Formula & Symmetry & System & Theory & Remark & Result \\
\hline
K3NbO8 & I-42m & - & r2SCAN meta-GGA & - & bulk modulus B0 38 GPa \\
K3MnBr5 & I4/mcm & - & r²SCAN+U+rVV10 shifted to the HSE06 gap & - & ordinary refractive index at 589 nm 1.75; index of refraction along c at a wavelength of 589 nm 1.77 \\
Al4BeTe7 & C2 & - & r2SCAN meta-GGA & - & bulk modulus B0 33 GPa \\
Y3As2Bi & P-3m1 & - & SevenNet-0 (machine-learned potential) & - & cell volume per atom 27 Å3/atom \\
MoSi2-type CuHf2 & - & - & PBEsol + spin-orbit coupling & - & electron-phonon coupling parameter λep 0.29; share of the total EPC constant due to the three lowest-frequency phonon branches 55 %; superconducting transition temperature 0.00 K; superconducting critical temperature Tc (anisotropic calculation) 0.00 K; phonon-enhanced Sommerfeld coefficient 4.2 mJ/(K² mol of formula units); D(EF) including both spins 0.46 per eV per atom \\
non-crystalline HZO (Hf:Zr = 60:40) & - & - & r²SCAN+rVV10 & a learned potential made the glass & harmonic cV at 100 K 0.130 J/(g K); harmonic cV at 150 K 0.199 J/(g K); harmonic cV at 200 K 0.253 J/(g K); harmonic cV at 250 K 0.294 J/(g K); harmonic cV at 300 K 0.323 J/(g K); harmonic cV at 400 K 0.360 J/(g K) \\
Ga3Ta & I4/mmm & - & HSE06 + spin-orbit coupling & - & a-axis Seebeck coefficient αa (undoped, T = 300 K) 0 μV/K; a-axis Seebeck coefficient αa (undoped, T = 600 K) -1 μV/K; a-axis Seebeck coefficient αa (undoped, T = 900 K) -6 μV/K; intrinsic Seebeck coefficient along the c axis at 300 K -44 μV/K; intrinsic Seebeck coefficient along the c axis at 600 K -56 μV/K; intrinsic Seebeck coefficient along the c axis at 900 K -48 μV/K \\
LiMn3(HSeO3)6(SeO3)2 & R-3 & - & r²SCAN+U & - & O 2p electron count per atom (filled states) 4.9; occupied O 2p band centre relative to the VBM -3.35 eV \\
NdCe2Rb3S6 & C2/m & - & r²SCAN+rVV10 & 4f levels left out & energy above the hull (EAH) 0.0 meV/atom; ρ 4.11 g/cm^3; net magnetic moment excluding Nd 4f moments 2 μB per formula unit \\
Sr2In2Ga & C2/m & - & r2SCAN meta-GGA & - & elastic tensor component C46 1.8 GPa \\
amorphous NbTaO5 on InP & - & - & r²SCAN with hybrid band edges & a learned potential made the glass; this method failed its lab check & CBO (barrier for electrons) 1.304 eV; VBO (barrier for holes) 2.455 eV \\
YGe2TaO8 & I-4m2 & - & r2SCAN meta-GGA & - & mean Y Bader volume 11.2 Å^3; mean Ge Bader volume 8.0 Å^3; mean Ta Bader volume 8.9 Å^3; mean O Bader volume 13.3 Å^3 \\
BaIrGeO6 & P312 & - & HSE06 hybrid DFT & - & highest spin moment of any atom 1.585 μB \\
SrCuPdF6 & C2 & - & r²SCAN+U & - & electric field gradient Vzz at Sr -2.56 ×10²¹ V/m²; asymmetry parameter η of the Sr EFG tensor 0.14; abs(CQ) for Sr 18.9 MHz; frequency of the uppermost Sr NQR line 3.14 MHz; electric field gradient Vzz at Cu 29.9 ×10²¹ V/m²; asymmetry parameter η of the Cu EFG tensor 0.02 \\
Mo2W2Nb3 & R-3m & - & r2SCAN meta-GGA & - & optical absorption per unit volume of a small spherical particle in water between 400 and 700 nm 11 μm²/μm³; optical absorption per unit volume of a small spherical particle in water between 700 and 1350 nm 3.9 μm²/μm³ \\
GaInZnSe3S & P1 & electrons & HSE06 + spin-orbit coupling & - & S (900 K, doping 1e+18 cm⁻³) -428 μV/K; S (900 K, doping 1e+19 cm⁻³) -237 μV/K; S (900 K, doping 1e+20 cm⁻³) -92 μV/K \\
Sn4GaIn7 & C2/m & - & r2SCAN meta-GGA & - & bare conduction-electron plasma energy Ep 6.22 eV; unscreened plasma energy (minimum over polarisation directions) 5.57 eV; ħω of the lowest plasmon 11.93 eV; localized surface plasmon resonance quality factor −ε1/ε2 at 633 nm 1.4; total solar absorptance of an opaque surface 16 %; daylight transmittance of a 10 nm film 15 % \\
Ti2MnSr3O9 & P-3m1 & - & r²SCAN+U & - & mean force-constant self-term for Sr 107 N/m; mean force-constant self-term for Mn 429 N/m; mean force-constant self-term for Ti 325 N/m; mean force-constant self-term for O 185 N/m \\
Ni2La5Sb & I4/mcm & - & r2SCAN meta-GGA & - & magnetization M 0.1 μB per atom \\
PaYGe2O8 & I-4m2 & - & r2SCAN meta-GGA & - & energy above the hull (EAH) 23 meV/atom; cohesive energy 6.31 eV per atom; ρ 6.23 g/cm^3; SOC-corrected formation energy -2.904 eV per atom \\
TlWOBr4 & C2/m & (100) biaxial strain, ε = +1.6% & r²SCAN+rVV10 & doubtful: two programs disagree under rVV10 & strain energy per atom 6.006 meV/atom \\
AlCu14Si & Amm2 & - & r2SCAN meta-GGA & - & imaginary dielectric function ε2 (interband only) at 3 eV 7.4; imaginary dielectric function ε2 (interband only) at 5 eV 6.6 \\
ZrHfO4 & P2_1 & As_O center, 2a (0.43, 0.14, 0.37) & r²SCAN with HSE06 band edges & further charges may be stable & FWHM at 300 K of the luminescence from hole capture by a centre of charge -1 0.60 eV \\
BNH5I & Cmc2_1 & - & r²SCAN+D3(BJ) & - & absorption edge at α = 10 μm⁻¹ 5.408 eV; 589 nm reflectivity 8.762 %; index of refraction at 589 nm 1.841; k (589 nm) 0.000; index of refraction at 193 nm 2.567; k (193 nm) 0.381 \\
PtSbTe & Pmn21 & - & r²SCAN+rVV10 & - & ρλ product along the least favorable axis 17.6 ×10⁻¹⁶ Ω m² \\
CdZn3As4O14 & P1 & - & WC & doubtful: it includes the strain energy of another functional's geometry & formation energy referenced to the C2/c phases of Zn2As2O7 and Cd2As2O7 -7.778 meV/atom \\
CrTiHfC3 & P-6m2 & - & r2SCAN meta-GGA & - & formation energy -0.6 eV per atom \\
OsCl2F2 & Cmmm & - & r²SCAN+rVV10 & - & ratio of bulk modulus to shear modulus 1.56; P-wave velocity VP 3.01 km/s; shear wave velocity 1.77 km/s; average speed of sound 1.96 km/s; Debye temp. 225 K; minimum phonon thermal conductivity 0.54 W m⁻¹ K⁻¹ \\
Cr2S2ICl & Pmm2 & - & r²SCAN+rVV10 & - & Curie transition temperature 169 K; mean-field ordering temperature 334 K; Curie-Weiss temperature θCW 332 K; energy width of the spin-wave spectrum 90 meV \\
Al9Ag2Ca3 & Immm & - & r2SCAN meta-GGA & - & ρλ product along the least favorable axis 42.7 ×10⁻¹⁶ Ω m² \\
MoRbSbO6(011) surface & Ima2 & - & r2SCAN meta-GGA & - & surface energy 0.7 J/m² \\
SnIn2MgN4 & I-42m & - & r2SCAN meta-GGA & - & bulk modulus B0 137 GPa \\